Simulation summary

| Crystal | Symmetry | System | Functional | Remark | Result |
|---|---|---|---|---|---|
| Na$_3$BaSr$_2$Sb$_2$As | Amm2 | - | r2SCAN+rVV10 | - | EFG tensor eigenvalue V$_{zz}$ for As 0.61 ×10²¹ V/m²; asymmetry parameter of the electric field gradient at As 0.90; abs(C$_Q$) for As 4.58 MHz; position of the highest-frequency peak in the arsenic NQR spectrum 2.58 MHz |
| Hf$_5$Fe$_4$Ag | P4/mmm | - | DFT (r2SCAN) | - | theoretical band gap in the presence of spin-orbit coupling 0.00 eV |
| CsTl$_3$Cl$_6$ | P2$_1$/c | - | r2SCAN+rVV10 | - | atomic volume 32.0 A^3/atom |
| Cu5Au6Sb | P2/m | - | DFT (r2SCAN) | - | shortest Cu–Au bond length 2.62 angstrom; shortest Au–Sb bond length 2.86 angstrom |
| CaV$_4$O$_8$ | Cm | (0 1 0) facet, CaV$_4$O$_8$-terminated, with CaV$_4$O$_8$ beneath | DFT (r2SCAN) | - | magnetic moment within the atomic spheres of the uppermost V atoms 0.66 Bohr magnetons |
| Ba$_4$NiO$_6$ | R$\bar{3}$c | - | r2SCAN+U | - | one-dimensional rms displacement of Ba atoms at 298 K 0.090 angstrom; one-dimensional rms displacement of Ni atoms at 298 K 0.067 angstrom; one-dimensional rms displacement of O atoms at 298 K 0.092 angstrom |
| PrMg(100) (Pm$\bar{3}$m)/Cu$_2$ZnGeSe$_4$(001) (I$\bar{4}$2m) junction | - | - | r2SCAN+rVV10 | - | shortest distance across the interface 2.91 angstrom; interfacial dipole -2.25 eV |
| ordered Hf$_{1.5}$Zr$_{0.5}$Pt | P4mm | - | DFT (r2SCAN) | - | bare conduction-electron plasma energy E$_p$ 5.00 eV; lowest unscreened intraband plasma energy over electric-field directions 4.51 eV; position of the lowest plasmon resonance 12.91 eV; solar absorptance of an opaque sample 40 %; T$_{vis}$ of a 10 nm film 19 %; hyperbolic window width 0.00 eV |
| TiCu2 | P6/mmm | - | SevenNet-l3i5 (machine-learned potential) | - | softest optical mode frequency at q = 0 (negative if unstable) -46.18 cm-1 |
| Tl2Sc6Sb3Te6 | P63/mcm | - | DFT (r2SCAN) | - | compression modulus 36 GPa |
| AlCu | Cmcm | - | DFT (r2SCAN) | - | electron-phonon coupling strength λ 0.313; electron mean free path at 300 K 18.69 nm |
| NaYMgMoO$_6$ | P2$_1$ | - | DFT (r2SCAN) | - | atomic volume 11.4 A^3/atom |
| LaSnSbO6 | #149 | temperature: 300 K | DFT (r2SCAN) | - | lattice thermal conductivity along the a axis within a single 100 nm grain 6.3 W/mK; phonon thermal conductivity in the b direction inside one 100 nm grain 6.3 W/mK; lattice thermal conductivity along the c axis within a single 100 nm grain 4.5 W/mK |
| rhombohedral BiAlO3 | R3c | - | DFT (r2SCAN) | signs depend on the cell's orientation | frequency-doubling coefficient d$_{31}$ -9.07 pm/V; frequency-doubling coefficient d$_{22}$ -5.57 pm/V; frequency-doubling coefficient d$_{33}$ -2.09 pm/V |
| VWCrRh$_9$ | R3m | - | DFT (r2SCAN) | - | EFG tensor eigenvalue V$_{zz}$ for V -1.21 ×10²¹ V/m²; asymmetry parameter of the electric field gradient at V 0.00; abs(C$_Q$) for V 1.52 MHz; position of the highest-frequency peak in the vanadium NQR spectrum 0.326 MHz; EFG tensor eigenvalue V$_{zz}$ for W -5.42 ×10²¹ V/m²; asymmetry parameter of the electric field gradient at W 0.00 |
| Ba$_2$BiNbO$_6$ | C2/m | - | DD-r2SCANH with spin-orbit coupling | - | excess of the smallest direct bandgap over the fundamental bandgap at the DD-r2SCANH level 0.05 eV |
| Sc2Co12As7 | P-6 | - | DFT (r2SCAN) | - | theoretical band-gap energy 0.00 eV |
| AgFeV2O7 | P-1 | - | r2SCAN+U | - | one-dimensional rms displacement of Ag atoms at 298 K 0.140 angstrom; one-dimensional rms displacement of Fe atoms at 298 K 0.080 angstrom; one-dimensional rms displacement of V atoms at 298 K 0.077 angstrom; one-dimensional rms displacement of O atoms at 298 K 0.114 angstrom |
| Ta$_{1-x}$V$_x$ (x = 0.75) | Im$\bar{3}$m | random solid solution | DFT (r2SCAN) | - | energy of mixing 45.0 meV per atom; interaction parameter Ω 0.240 eV per shared site; density 9.53 g/cm^3; V/V$_{Vegard}$ − 1 1.2 % |
| ordered SiSbTe1.5Se1.5 | P1, triclinic | - | r2SCAN+D3(BJ) | - | formation energy per atom -0.25 eV per atom |
| Ba$_2$ZnSn$_3$ | Pmm2 | - | DFT (r2SCAN) | - | real part ε$_1$ of the complex permittivity for 633 nm light 5.2; Im(ε) at 633 nm 19 |
| NbFePd6 | P4/mmm | - | r2SCAN + SOC | - | Nb orbital magnetic moment (spin quantization axis along b) -0.003 Bohr magnetons; m$_{orb}$(Nb) for M ∥ c 0.000 Bohr magnetons |
| theta-Al$_2$O$_3$ | - | Ga substituting for Al complexed with a vacant Al site | DFT (r2SCAN) | Ga_Al–v_Al(-3) may not be converged | (2−/3−) triple acceptor level above the valence band 1.60 eV |
| Ca$_2$AgRh$_3$O$_8$ | R3m | - | DFT (r2SCAN) | - | phonon band center 351 cm-1; θ$_D$ (from mean phonon frequency) 673 K; width of the largest phonon bandgap 0 cm-1; vibrational zero-point energy 65.2 meV per atom; specific heat at constant volume at 298 K 0.431 J g⁻¹ K⁻¹ |
| KNaSmTaO$_5$ | P4/nmm | Mg substituting for Sm, at the chemical potential limit most favorable to the defect | r2SCAN with HSE06 band edges | - | defect formation energy at the valence band maximum (q = +1) 1.76 eV; defect formation energy at the valence band maximum (q = 0) 2.88 eV; defect formation energy at the valence band maximum (q = -1) 3.82 eV |
| Mo2Rh9Pd | P4/mmm | - | DFT (r2SCAN) | - | density of electronic states at ε$_F$ 0.78 per eV per atom |
| amorphous Zr50Nb30La20 oxide | - | - | r2SCAN+rVV10 | a learned potential made the glass | Cahill–Pohl κ$_{min}$ at 300 K 0.93 W/mK; Cahill minimum lattice thermal conductivity κ$_{min}$ at high temperature 1.0 W/mK; v$_L$ 5.14 km s⁻¹; shear wave velocity 2.68 km s⁻¹ |
| B1 BaO | - | - | G₀W₀@r2SCAN, before the exciton | - | theoretical QP gap E$_g$ (G₀W₀, no e–h interaction) 3.85 eV |
| tetragonal Mn2Sb | P4/nmm | - | r2SCAN+rVV10 | - | cohesive energy 3.42 eV per atom |
| TiCo$_2$PtAl$_2$ | Amm2 | - | EAM (force field) | doubtful: it relaxed to a cell whose proportions differ from the given one's by over 8%; without LO-TO splitting | highest Γ-point phonon frequency 291 cm-1 |
| La$_4$AuC | C2/c | - | DFT (r2SCAN) | - | bare conduction-electron plasma energy E$_p$ 2.07 eV; lowest unscreened intraband plasma energy over electric-field directions 1.95 eV; position of the lowest plasmon resonance 11.23 eV; −Re(ε)/Im(ε) at a wavelength of 633 nm 0.23; solar absorptance of an opaque sample 41 %; T$_{vis}$ of a 10 nm film 31 % |
| Y$_4$Pd$_{15}$In | P4/mmm | - | DFT (r2SCAN) | - | average Y Bader charge 1.74 e; average Pd Bader charge -0.52 e; average In Bader charge 0.83 e |